Computed values

r²SCAN predicts that MgPd2In3 (space group Cmcm, no. 63) has an average Bader volume per Mg atom of 6.5 Å^3, an average Bader volume per Pd atom of 23.0 Å^3 and an average Bader volume per In atom of 24.0 Å^3.
r²SCAN predicts that TlCdO(PO4) (space group C2/c, no. 15) has an average Bader volume per Tl atom of 15.4 Å^3, an average Bader volume per Cd atom of 15.6 Å^3, an average Bader volume per P atom of 2.9 Å^3 and an average Bader volume per O atom of 14.3 Å^3.
r²SCAN predicts that Nb6RhC4 (space group Cmcm, no. 63) has an average Bader volume per Nb atom of 12.5 Å^3, an average Bader volume per Rh atom of 21.3 Å^3 and an average Bader volume per C atom of 11.7 Å^3.
r²SCAN+rVV10 predicts that C21H12OS2 (space group P2/c, no. 13) has an average Bader volume per C atom of 10.6 Å^3, an average Bader volume per H atom of 6.7 Å^3, an average Bader volume per O atom of 16.6 Å^3 and an average Bader volume per S atom of 22.8 Å^3.
r²SCAN+rVV10 gives NaYGeCl6 (space group P-31c, no. 163) an average Bader volume per Na atom of 9.5 Å^3, an average Bader volume per Y atom of 13.9 Å^3, an average Bader volume per Ge atom of 16.1 Å^3 and an average Bader volume per Cl atom of 32.8 Å^3.
r²SCAN gives SrNi2Bi2 (space group P2_1/m, no. 11) an average Bader volume per Sr atom of 19.5 Å^3, an average Bader volume per Ni atom of 17.4 Å^3 and an average Bader volume per Bi atom of 29.4 Å^3.
r²SCAN gives YRuSn (space group Pnma, no. 62) an average Bader volume per Y atom of 15.6 Å^3, an average Bader volume per Ru atom of 24.8 Å^3 and an average Bader volume per Sn atom of 22.8 Å^3.
r²SCAN predicts that Yb3ScO6 (space group R-3) has an average Bader volume per Yb atom of 12.7 Å^3, an average Bader volume per Sc atom of 8.3 Å^3 and an average Bader volume per O atom of 14.8 Å^3.
r²SCAN+U gives orthorhombic bixbyite Mn2O3 an average Bader volume per Mn atom of 8.4 Å^3 and an average Bader volume per O atom of 12.1 Å^3.
r²SCAN+rVV10 gives C23H28NO3P (space group P1, no. 1) an average Bader volume per C atom of 10.5 Å^3, an average Bader volume per H atom of 6.7 Å^3, an average Bader volume per P atom of 3.1 Å^3, an average Bader volume per O atom of 15.8 Å^3 and an average Bader volume per N atom of 11.7 Å^3.
r²SCAN+rVV10 gives Rb4GeSiS6 (space group Cm) an average Bader volume per Rb atom of 28.7 Å^3, an average Bader volume per Ge atom of 13.3 Å^3, an average Bader volume per Si atom of 6.0 Å^3 and an average Bader volume per S atom of 36.6 Å^3.
r²SCAN+rVV10 predicts that Rb3TlSb2 (space group Ibam, no. 72) has an average Bader volume per Rb atom of 33.9 Å^3, an average Bader volume per Tl atom of 29.8 Å^3 and an average Bader volume per Sb atom of 60.7 Å^3.
r²SCAN+rVV10 gives CsAgOsCl6 (space group C2, no. 5) an average Bader volume per Cs atom of 39.1 Å^3, an average Bader volume per Ag atom of 20.6 Å^3, an average Bader volume per Os atom of 13.7 Å^3 and an average Bader volume per Cl atom of 30.0 Å^3.
r²SCAN predicts that SrPdCr2O8 (space group P-3) has an average Bader volume per Sr atom of 17.3 Å^3, an average Bader volume per Pd atom of 14.0 Å^3, an average Bader volume per Cr atom of 7.3 Å^3 and an average Bader volume per O atom of 15.7 Å^3.
r²SCAN gives La3Ga4Si6 (space group P-3m1, no. 164) an average Bader volume per La atom of 23.0 Å^3, an average Bader volume per Ga atom of 18.3 Å^3 and an average Bader volume per Si atom of 23.4 Å^3.
r²SCAN gives BaNi2Ge (space group Pmmn, no. 59) an average Bader volume per Ba atom of 28.3 Å^3, an average Bader volume per Ni atom of 16.2 Å^3 and an average Bader volume per Ge atom of 21.2 Å^3.
r²SCAN+rVV10 gives Th4OsRhTe2 (space group P2/m) an average Bader volume per Th atom of 24.1 Å^3, an average Bader volume per Os atom of 30.0 Å^3, an average Bader volume per Rh atom of 28.4 Å^3 and an average Bader volume per Te atom of 38.1 Å^3.
r²SCAN gives Ba5SrCa5 (space group P-6m2, no. 187) an average Bader volume per Ba atom of 52.6 Å^3, an average Bader volume per Sr atom of 79.7 Å^3 and an average Bader volume per Ca atom of 58.2 Å^3.
r²SCAN predicts that Ba3MgTaNbO9 (space group P3m1, no. 156) has an average Bader volume per Ba atom of 21.4 Å^3, an average Bader volume per Mg atom of 4.7 Å^3, an average Bader volume per Ta atom of 8.9 Å^3, an average Bader volume per Nb atom of 8.9 Å^3 and an average Bader volume per O atom of 13.2 Å^3.
r²SCAN predicts that LaPd4P2 (space group P4_2/mnm, no. 136) has an average Bader volume per La atom of 20.0 Å^3, an average Bader volume per Pd atom of 16.2 Å^3 and an average Bader volume per P atom of 16.1 Å^3.
r²SCAN+U gives BaFe4Ti2O11 (space group C2/c, no. 15) an average Bader volume per Ba atom of 21.1 Å^3, an average Bader volume per Fe atom of 7.7 Å^3, an average Bader volume per Ti atom of 7.2 Å^3 and an average Bader volume per O atom of 12.2 Å^3.
r²SCAN predicts that BaHfS3 (space group R-3c, no. 167) has an average Bader volume per Ba atom of 26.7 Å^3, an average Bader volume per Hf atom of 12.1 Å^3 and an average Bader volume per S atom of 28.2 Å^3.
r²SCAN+rVV10 gives C22H14Cl2F4N6O2Zn (space group C2, no. 5) an average Bader volume per Zn atom of 12.0 Å^3, an average Bader volume per C atom of 9.0 Å^3, an average Bader volume per O atom of 18.5 Å^3, an average Bader volume per N atom of 14.5 Å^3, an average Bader volume per H atom of 5.6 Å^3 and an average Bader volume per Cl atom of 32.7 Å^3.
r²SCAN gives Y2Ru5B4 (space group Fmmm, no. 69) an average Bader volume per Y atom of 14.6 Å^3, an average Bader volume per Ru atom of 16.9 Å^3 and an average Bader volume per B atom of 9.1 Å^3.